orthorhombic CdNa2SiS4 in Pmn2_1
functional: r²SCAN
volume of the unit cell: 390.4 Å³
number of formula units Z: 2

tetragonal Ga2Zn in P4/mmm
functional: PET-OMat-S (machine-learned potential)
volume of the unit cell: 54.87 Å³
number of atoms in the cell: 3

monoclinic ScYLi2Te4 in P2/m
functional: r2SCAN+rVV10
volume of the unit cell (Z = 1): 216.9 Å³

C40 VSi2 in P6_422
functional: PBEsol
volume of the unit cell (9 atoms): 112.0 Å³
volume per atom: 12.44 Å³

PbGe2Br6 in C2/m
functional: PBEsol
remark: doubtful: two programs disagree under PBEsol
volume of the unit cell (Z = 2): 781.1 Å³

monoclinic HgMgTeSe in Cm
functional: r²SCAN
volume of the unit cell (16 atoms): 495.1 Å³

Pt7GaGe2Bi2 in I4/mmm
functional: r²SCAN
volume of the unit cell: 468.0 Å³
number of atoms in the cell: 24

tetragonal Pt3CoHf2Si4 in P-4m2
functional: PBE
volume of the unit cell (Z = 1): 154.3 Å³
volume per atom: 15.43 Å³

trigonal TaGa3Sr3Si2O14 in P321
functional: r2SCAN+rVV10
volume of the unit cell: 300.2 Å³
number of atoms in the cell: 23

V4FeZn in P4/mmm
functional: MACE-MPA-0 (machine-learned potential)
volume of the unit cell: 80.59 Å³
number of atoms in the cell: 6
volume per atom: 13.43 Å³

triclinic ScI4 in P-1
functional: vdW-DF-cx
volume of the unit cell (10 atoms): 420.1 Å³
volume per atom: 42.01 Å³

WMoS4 in Pmma
functional: HSE06+D3
volume of the unit cell (12 atoms): 213.4 Å³

trigonal InScYN3 in P3m1
functional: PBE
volume of the unit cell: 77.96 Å³
number of formula units Z: 1

Ti2WNi in P4/mmm
functional: r2SCAN+rVV10
volume of the unit cell (Z = 1): 58.27 Å³
volume per atom: 14.57 Å³

monoclinic Ca4SrS5 in C2/m
functional: r²SCAN
volume of the unit cell: 479.8 Å³
number of formula units Z: 2

orthorhombic Al6ScY5 in Immm
functional: r²SCAN
volume of the unit cell: 543.4 Å³
number of formula units Z: 2